* SrPrCuSe₃ [Pnma]: r2SCAN+rVV10 nearest neighbours (Cu–Se) 2.45 Å, nearest neighbours (Pr–Se) 2.93 Å, nearest neighbours (Sr–Se) 3.13 Å